First-principles data

r²SCAN gives Y2ScInC (P4/mmm) a bulk modulus of 89 GPa. r²SCAN gives Tb2FeC4 (Ibam) a bulk modulus of 152 GPa. PBEsol gives Sr2Cd3ZnGa4 (P-4m2) a bulk modulus of 52 GPa. r²SCAN+rVV10 gives YMgBi2 (P4/nmm) a bulk modulus of 53 GPa.